Formula, Space group, Theory, Result
ClILiNa, #160, LDA, volume of the unit cell (hexagonal axes) 272.8 Å³; number of formula units Z 3; volume per atom 22.73 Å³
Br4LiNa3, #215, PBE, unit cell volume (8 atoms) 266.7 Å³; volume per atom 33.33 Å³
Ni2ScSi2, #139, PBE, unit cell volume 140.1 Å³; number of formula units Z 2
CSbSc6, #148, r2SCAN, "volume of the unit cell (hexagonal axes, 24 atoms) 512.1 Å³"
NbAl3, Pm-3m, PBEsol, volume of the unit cell 62.36 Å³; number of formula units Z 1; volume per atom 15.59 Å³
RbMgBi, P4/nmm, mBEEF, cell volume V (6 atoms) 218.3 Å³
Rb2LiInBr2Cl4, P-1, vdW-DF-C09, unit cell volume 268.9 Å³; number of formula units Z 1
rutile MgF2, P42/mnm, PBEsol, cell volume 65.99 Å³; number of atoms in the cell 6
Pd3In, Pm-3m, PBEsol, cell volume 62.61 Å³; number of formula units Z 1; volume per atom 15.65 Å³
AlTa2V3, #166, r2SCAN, unit cell volume (hexagonal axes) 271.0 Å³; number of atoms in the cell 18
Mg3CoSi2O8, Pmc21, SevenNet-0 (machine-learned potential), unit cell volume 301.4 Å³; number of atoms in the cell 28
lithium tetrabromopalladate(II) (Li2PdBr4), #123, RPBE, cell volume (Z = 1) 200.2 Å³; volume per atom 28.61 Å³